DFT results

Calculations on ZrNbGaC (P-6m2) (P-6m2 order with 0% unlike pairs) with GGA-PBEsol yield a heat of formation of -0.69 eV/atom.

With r2SCAN+rVV10, we obtain for PuBr3-type DyCl3 (at 600 K) a κ_lat (a axis) of 2.5 W m-1 K-1.

With PBEsol+DMFT at 600 K with a fixed double counting, paramagnetic, we obtain for Ti2MoFe6 (P63/mmc) a calculated paramagnetic-phase band gap from dynamical mean-field theory of 0.0 eV, a mass enhancement m*/m from DFT+DMFT of 1.97, an electronic specific heat coefficient γ per formula unit from dynamical mean-field theory of 90.5 mJ/(mol K²), a max. local √⟨m_z²⟩ (DMFT) of 2.01 Bohr magnetons and a maximum persistent local magnetic moment along one axis in the paramagnetic state (DMFT) of 0.86 Bohr magnetons.

With r²SCAN, we obtain for HfTi6Mn2 (C2/m) an imaginary part of the interband dielectric function at 0.5 eV of 72, an imaginary part of the interband dielectric function at 0.75 eV of 39, an imaginary part of the interband dielectric function at 1 eV of 32, an imaginary part of the interband dielectric function at 1.25 eV of 29, an imaginary part of the interband dielectric function at 1.5 eV of 26 and an imaginary part of the interband dielectric function at 2 eV of 28.

Calculations on Mg3RhIn(1 7 0) (Cmcm) with r²SCAN yield a vacuum work function of 3.72 eV.

Calculations on TaFeGa (Imma) with r²SCAN (remark: metallic, and in good metals electrons carry most of the heat) yield a Pugh ratio (K/G) of 1.58, a longitudinal sound velocity of 5.40 km/s, a transverse acoustic velocity of 3.17 km/s, an average sound speed v_avg of 3.51 km/s, a θD of 432 K and a minimum lattice thermal conductivity κ_min of 1.1 W m-1 K-1.

With r²SCAN, we obtain for Ta3NbCN3 (Pm) a heat of formation of -1.10 eV/atom.

Calculations on KLiCdSe2 (P3m1) with GGA-PBEsol yield a heat of formation of -1.00 eV/atom.

With r²SCAN, we obtain for PaCr2B6 (Immm) a per-atom electron population of the occupied Pa(6d) states of 2.6, an occupied Pa 6d band center relative to the Fermi level of -4.76 eV, a per-atom electron population of the occupied Pa(5f) states of 1.8, an occupied Pa 5f band center relative to the Fermi level of -1.61 eV, a per-atom electron population of the occupied Cr(3d) states of 5.1 and an occupied Cr 3d band center relative to the Fermi level of -2.97 eV.

Calculations on B 1s core electrons in chalcopyrite CuBS2 (reference: ZrB2, in space group 191) with r²SCAN yield a VBM-referenced binding energy (BE) of 190.15 eV, a core-level shift of 2.25 eV, an initial-state core-level shift of 1.92 eV and a relaxation contribution to the binding energy shift of 0.33 eV.

With r2SCAN+rVV10, we obtain for Ti2RuO7 (P21/c) a heat of formation of -2.36 eV/atom.

Calculations on a film, in (100) orientation, of CaIr2GaSi (about 8 Å thick (on the ordered crystal's own axes), with La for the outermost Ca) with HSE (remark: doubtful) yield a mean density of states in a window of roughly ±0.2 eV centred on EF of 0.278 states/eV per atom.